Ba3OSe2 in C2/c, at 300 K by r2SCAN+rVV10 -> lattice thermal conductivity within one 100 nm grain (a) 0.50 W/(m K), lattice thermal conductivity within one 100 nm grain (b) 0.52 W/(m K), lattice thermal conductivity within one 100 nm grain (c) 0.60 W/(m K)
hexagonal zirconium(10$\bar{1}$0) on top of cubic scandium oxide (100) by r2SCAN+rVV10 -> shortest distance across 2.05 Å, interface dipole 2.14 eV